DFT results

Calculations on HfFeCoSi2 (I-4m2) with DFT-r2SCAN yield a field gradient Vzz (Hf) of -10.9 ×10²¹ V/m², a field gradient's asymmetry (Hf) of 0.00, a quadrupole coupling size (Hf) of 891 MHz, a highest NQR line (Hf) of 191 MHz, a field gradient Vzz (Fe) of 0.68 ×10²¹ V/m² and a field gradient's asymmetry (Fe) of 0.00.

Calculations on AgScSnTe3 (P21/m, no. 11) with r²SCAN+rVV10 yield a field gradient Vzz (Sn) of -5.94 ×10²¹ V/m² and a field gradient's asymmetry (Sn) of 0.29.

With r²SCAN+rVV10, we obtain for AsRbSr (P4/nmm, no. 129) a field gradient Vzz (Rb) of -2.36 ×10²¹ V/m², a field gradient's asymmetry (Rb) of 0.00, a quadrupole coupling size (Rb) of 7.60 MHz, a highest NQR line (Rb) of 3.80 MHz, a field gradient Vzz (Sr) of 4.08 ×10²¹ V/m² and a field gradient's asymmetry (Sr) of 0.00.

With r²SCAN+U, we obtain for Ag2FeKO8V2 (P-3, no. 147) a field gradient Vzz (K) of -1.31 ×10²¹ V/m², a field gradient's asymmetry (K) of 0.00, a quadrupole coupling size (K) of 1.91 MHz, a highest NQR line (K) of 0.955 MHz, a field gradient Vzz (Ag) of 1.94 ×10²¹ V/m² and a field gradient's asymmetry (Ag) of 0.00.

Calculations on Al2IrMn2Ni2Pt (P-4m2, no. 115) with DFT-r2SCAN yield a field gradient Vzz (Mn) of 0.70 ×10²¹ V/m², a field gradient's asymmetry (Mn) of 0.99, a quadrupole coupling size (Mn) of 5.59 MHz, a highest NQR line (Mn) of 1.48 MHz, a field gradient Vzz (Al) of -0.53 ×10²¹ V/m² and a field gradient's asymmetry (Al) of 0.84.

Calculations on Au5La2Zn3 (Ibam, no. 72) with DFT-r2SCAN yield a field gradient Vzz (La) of 2.33 ×10²¹ V/m², a field gradient's asymmetry (La) of 0.76, a quadrupole coupling size (La) of 11.6 MHz and a highest NQR line (La) of 2.33 MHz.

Calculations on Rb4SbBr (C2/c) with r²SCAN+rVV10 yield a field gradient Vzz (Sb) of 5.78 ×10²¹ V/m², a field gradient's asymmetry (Sb) of 0.28, a quadrupole coupling size (Sb) of 75.8 MHz, a highest NQR line (Sb) of 22.4 MHz, a field gradient Vzz (Br) of -0.45 ×10²¹ V/m² and a field gradient's asymmetry (Br) of 0.52.

With DFT-r2SCAN, we obtain for Ni6PtSb (P-6m2, no. 187) a field gradient Vzz (Sb) of 2.68 ×10²¹ V/m², a field gradient's asymmetry (Sb) of 0.00, a quadrupole coupling size (Sb) of 35.2 MHz and a highest NQR line (Sb) of 10.6 MHz.

With DFT-r2SCAN, we obtain for Au6GeMg5 (Cmmm, no. 65) a field gradient Vzz (Ge) of 2.05 ×10²¹ V/m², a field gradient's asymmetry (Ge) of 0.16, a quadrupole coupling size (Ge) of 9.71 MHz and a highest NQR line (Ge) of 1.62 MHz.

Calculations on CaNb2O6 (P-31m, no. 162) with DFT-r2SCAN yield a field gradient Vzz (Ca) of -0.082 ×10²¹ V/m², a field gradient's asymmetry (Ca) of 0.00, a quadrupole coupling size (Ca) of 0.081 MHz, a highest NQR line (Ca) of 0.017 MHz, a field gradient Vzz (Nb) of 2.60 ×10²¹ V/m² and a field gradient's asymmetry (Nb) of 0.00.

With DFT-r2SCAN, we obtain for HNaO (Pbcm, no. 57) a field gradient Vzz (Na) of -0.33 ×10²¹ V/m², a field gradient's asymmetry (Na) of 0.20, a quadrupole coupling size (Na) of 0.836 MHz, a highest NQR line (Na) of 0.421 MHz, a field gradient Vzz (O) of 13.8 ×10²¹ V/m² and a field gradient's asymmetry (O) of 0.01.

With DFT-r2SCAN, we obtain for LaMgGa6 (Pmm2) a field gradient Vzz (La) of -2.87 ×10²¹ V/m², a field gradient's asymmetry (La) of 0.43, a quadrupole coupling size (La) of 14.3 MHz, a highest NQR line (La) of 3.00 MHz, a field gradient Vzz (Mg) of 0.80 ×10²¹ V/m² and a field gradient's asymmetry (Mg) of 0.29.

Calculations on AgLaSSe (R-3m, no. 166) with r²SCAN+rVV10 yield a field gradient Vzz (Ag) of -1.73 ×10²¹ V/m², a field gradient's asymmetry (Ag) of 0.00, a field gradient Vzz (La) of 6.45 ×10²¹ V/m², a field gradient's asymmetry (La) of 0.00, a quadrupole coupling size (La) of 32.1 MHz and a highest NQR line (La) of 6.88 MHz.

With DFT-r2SCAN, we obtain for B9CsH14 (P-1, no. 2) a field gradient Vzz (Cs) of 2.80 ×10²¹ V/m², a field gradient's asymmetry (Cs) of 0.26, a quadrupole coupling size (Cs) of 0.232 MHz and a highest NQR line (Cs) of 0.049 MHz.

With DFT-r2SCAN, we obtain for C2CdHgO6 (C2/c, no. 15) a field gradient Vzz (Cd) of 3.35 ×10²¹ V/m², a field gradient's asymmetry (Cd) of 0.37 and a field gradient's asymmetry (C) of 0.13.

With DFT-r2SCAN, we obtain for Sc4AuC2S (P-6m2) a field gradient Vzz (C) of 0.56 ×10²¹ V/m², a field gradient's asymmetry (C) of 0.00, a field gradient Vzz (S) of 2.21 ×10²¹ V/m², a field gradient's asymmetry (S) of 0.00, a quadrupole coupling size (S) of 3.70 MHz and a highest NQR line (S) of 1.85 MHz.

With DFT-r2SCAN, we obtain for CrWN2 (Amm2) a field gradient Vzz (N) of -0.56 ×10²¹ V/m², a field gradient's asymmetry (N) of 0.31, a quadrupole coupling size (N) of 0.279 MHz and a highest NQR line (N) of 0.230 MHz.

With DFT-r2SCAN, we obtain for Fe5Ni (P4/mmm, no. 123) a field gradient Vzz (Ni) of 0.93 ×10²¹ V/m², a field gradient's asymmetry (Ni) of 0.00, a quadrupole coupling size (Ni) of 3.64 MHz and a highest NQR line (Ni) of 1.82 MHz.

Calculations on RbBr·H2O (Pmma, no. 51) with r²SCAN+rVV10 yield a field gradient Vzz (Rb) of -4.61 ×10²¹ V/m², a field gradient's asymmetry (Rb) of 0.35, a quadrupole coupling size (Rb) of 14.9 MHz, a highest NQR line (Rb) of 7.59 MHz, a field gradient Vzz (O) of -14.1 ×10²¹ V/m² and a field gradient's asymmetry (O) of 0.83.

Calculations on C2H4O2N2 (P21/c, no. 14) with r²SCAN+rVV10 yield a field gradient Vzz (C) of 3.38 ×10²¹ V/m², a field gradient's asymmetry (C) of 0.77, a field gradient Vzz (O) of -13.3 ×10²¹ V/m², a field gradient's asymmetry (O) of 0.49, a quadrupole coupling size (O) of 8.21 MHz and a highest NQR line (O) of 2.36 MHz.

Calculations on B2Co5Fe2Si (P4/mbm, no. 127) with DFT-r2SCAN yield a field gradient Vzz (Fe) of 2.98 ×10²¹ V/m², a field gradient's asymmetry (Fe) of 0.05, a field gradient Vzz (Si) of 2.11 ×10²¹ V/m², a field gradient's asymmetry (Si) of 0.00, a field gradient Vzz (B) of -0.32 ×10²¹ V/m² and a field gradient's asymmetry (B) of 0.44.

Calculations on Mg2Rh3Si (Cmmm, no. 65) with DFT-r2SCAN yield a field gradient Vzz (Si) of -0.59 ×10²¹ V/m² and a field gradient's asymmetry (Si) of 0.52.

Calculations on GeNi (P4/nmm, no. 129) with DFT-r2SCAN yield a field gradient Vzz (Ni) of -1.09 ×10²¹ V/m², a field gradient's asymmetry (Ni) of 0.00, a quadrupole coupling size (Ni) of 4.26 MHz, a highest NQR line (Ni) of 2.13 MHz, a field gradient Vzz (Ge) of -9.51 ×10²¹ V/m² and a field gradient's asymmetry (Ge) of 0.00.

With DFT-r2SCAN, we obtain for Au3GaLa4 (Pmm2, no. 25) a field gradient Vzz (Ga) of 2.24 ×10²¹ V/m², a field gradient's asymmetry (Ga) of 0.76, a quadrupole coupling size (Ga) of 9.27 MHz and a highest NQR line (Ga) of 5.06 MHz.

Calculations on Au4Sb (Imma, no. 74) with DFT-r2SCAN yield a field gradient Vzz (Sb) of -7.34 ×10²¹ V/m², a field gradient's asymmetry (Sb) of 0.24, a quadrupole coupling size (Sb) of 96.3 MHz and a highest NQR line (Sb) of 28.6 MHz.

With r²SCAN+U+rVV10, we obtain for Cl6MgMnTl2 (P21/c, no. 14) a field gradient Vzz (Mn) of 0.25 ×10²¹ V/m², a field gradient's asymmetry (Mn) of 0.29, a quadrupole coupling size (Mn) of 2.02 MHz and a highest NQR line (Mn) of 0.597 MHz.

With DFT-r2SCAN, we obtain for Mg5Ni6Si (Immm, no. 71) a field gradient Vzz (Si) of -1.11 ×10²¹ V/m² and a field gradient's asymmetry (Si) of 0.86.

With DFT-r2SCAN, we obtain for K2CrH5 (P4/mmm) a field gradient Vzz (K) of -2.48 ×10²¹ V/m², a field gradient's asymmetry (K) of 0.98, a quadrupole coupling size (K) of 3.61 MHz, a highest NQR line (K) of 2.08 MHz, a field gradient Vzz (Cr) of 8.92 ×10²¹ V/m² and a field gradient's asymmetry (Cr) of 0.00.

With DFT-r2SCAN, we obtain for Ti3PtAl2N (Fd-3m) a field gradient Vzz (Ti) of -1.83 ×10²¹ V/m², a field gradient's asymmetry (Ti) of 0.89, a quadrupole coupling size (Ti) of 10.9 MHz, a highest NQR line (Ti) of 2.14 MHz, a field gradient Vzz (Al) of 0.10 ×10²¹ V/m² and a field gradient's asymmetry (Al) of 0.00.

Calculations on RhRuSc6 (I4/mmm, no. 139) with DFT-r2SCAN yield a field gradient Vzz (Ru) of 0.34 ×10²¹ V/m², a field gradient's asymmetry (Ru) of 0.00, a quadrupole coupling size (Ru) of 3.82 MHz, a highest NQR line (Ru) of 1.15 MHz, a field gradient Vzz (Rh) of 3.40 ×10²¹ V/m² and a field gradient's asymmetry (Rh) of 0.00.

With DFT-r2SCAN, we obtain for Ga2GeSiSr3 (Imm2, no. 44) a field gradient Vzz (Ge) of -4.83 ×10²¹ V/m², a field gradient's asymmetry (Ge) of 0.67, a quadrupole coupling size (Ge) of 22.9 MHz, a highest NQR line (Ge) of 3.67 MHz, a field gradient Vzz (Si) of -1.77 ×10²¹ V/m² and a field gradient's asymmetry (Si) of 0.88.

With DFT-r2SCAN, we obtain for YScRh2 (P4/mmm) a field gradient Vzz (Y) of -2.78 ×10²¹ V/m², a field gradient's asymmetry (Y) of 0.00, a field gradient Vzz (Sc) of 0.07 ×10²¹ V/m², a field gradient's asymmetry (Sc) of 0.00, a quadrupole coupling size (Sc) of 0.346 MHz and a highest NQR line (Sc) of 0.074 MHz.